According to HSE06, In2BiAs (P-4m2) has a calculated bandgap of 0.00 eV.